Calculated properties

Sn₄Au₄Sr₃Ba (C2/m) was studied in DFT-r2SCAN, where its cell volume V equals 688.3 Å³ and its number of formula units Z equals 2.
CdBiS₂Br (C2/m) was studied in DFT-PBE, where its unit-cell volume equals 522.4 Å³, its number of formula units Z equals 4 and its volume per atom equals 26.12 Å³.
Al₂Hg₂Sr (I4/mmm) was studied in MS-PBEl, where its cell volume (10 atoms) equals 236.3 Å³ and its volume per atom equals 23.63 Å³.
Within DFT-r2SCAN, Ge₂BiSbSe₅ (Cm) is found to have a volume of the conventional unit cell of 496.3 Å³ and a number of formula units Z of 2.
CsHg2TlSe4 (I222) was studied in PBEsol+D3(BJ), where its volume of the unit cell equals 488.8 Å³ and its number of atoms in the cell equals 16.
Within DFT-PBE, AgCa₃ (Pm3̄m) is found to have a unit cell volume (Z = 1) of 129.7 Å³ and a volume per atom of 32.44 Å³.
NpLaLi₂O₂Se₂ (P4mm) was studied in DFT-r2SCAN, where its volume of the unit cell (8 atoms) equals 147.8 Å³ and its volume per atom equals 18.48 Å³.
Within GFN1-xTB (tight binding), SnSi₂ (Fm3̄m) is found to have a unit cell volume of 261.8 Å³ and a number of formula units Z of 4.
Within r2SCAN+D4, Bi2Se (P-3m1) is found to have a cell volume (9 atoms) of 288.5 Å³ and a volume per atom of 32.06 Å³.
Within optB88-vdW, IrLa₂Ca₂ (P4/mmm) is found to have a cell volume of 181.4 Å³ and a number of formula units Z of 1.
ordered InP₀.₆As₀.₄ (Cm) was studied in GFN1-xTB (tight binding), where its unit cell volume equals 542.2 Å³ and its number of atoms in the cell equals 20.
Within optPBE-vdW, CuCs₅SbAs (R3m) is found to have a unit cell volume (hexagonal axes) of 1027 Å³ and a number of atoms in the cell of 24.
W₃S₄Se₂ (Cm) was studied in PBE+D3(BJ), where its unit cell volume equals 327.3 Å³, its number of atoms in the cell equals 18 and its volume per atom equals 18.19 Å³.
ordered Si₀.₅Ge₀.₅ (R3̄m) was studied in PW91, where its unit cell volume (hexagonal axes) equals 265.4 Å³ and its number of atoms in the cell equals 12.
Within MACE-MPA-0 (machine-learned potential), TaSiC2 (P63mc) is found to have a unit cell volume of 99.79 Å³ and a number of formula units Z of 2.
Within DFT-PBEsol, MgGe₂O₅ (C2/c) is found to have a volume of the unit cell (32 atoms) of 362.3 Å³.
Within DFT-r2SCAN, Hf8Pd3In (P4/mmm) is found to have a unit cell volume (12 atoms) of 239.8 Å³ and a volume per atom of 19.98 Å³.
V₂RuO₇ (Fmmm) was studied in r2SCAN+rVV10, where its unit cell volume equals 548.8 Å³ and its number of formula units Z equals 4.
HfZrPb₂O₆ (P4mm) was studied in DFT-PBE, where its conventional cell volume equals 147.3 Å³, its number of formula units Z equals 1 and its volume per atom equals 14.73 Å³.
Within DFT-PBEsol, Sc₂SrTe₄ (P2/m) is found to have a unit cell volume (Z = 1) of 226.5 Å³.
Mn₃YBa₂O₇ (Pmmm) was studied in PBE+U, where its unit-cell volume (Z = 1) equals 189.8 Å³.
In₂AgCuSe₂Te₂ (P1) was studied in BEEF-vdW, where its cell volume V equals 247.1 Å³, its number of formula units Z equals 1 and its volume per atom equals 30.88 Å³.
GaCuSe₂ (P4̄m2) was studied in DFT-PBEsol, where its unit cell volume (Z = 1) equals 85.92 Å³ and its volume per atom equals 21.48 Å³.
BaSrCa3Te5 (Cm) was studied in DFT-r2SCAN, where its unit cell volume equals 715.1 Å³ and its number of atoms in the cell equals 20.